Task: estimate the HSE06 result for a C–C defect pair (CO–CO) in m-hafnium oxide (remark: C_O–C_O(+6) may not be converged; a level of C_O–C_O may be missing).
Answer: metastable transition level ε(7+/6+) measured from the VBM 0.02 eV, metastable transition level ε(7+/6+) measured down from the CBM 5.66 eV, metastable transition level ε(6+/5+) measured from the VBM 2.93 eV and metastable transition level ε(6+/5+) measured down from the CBM 2.75 eV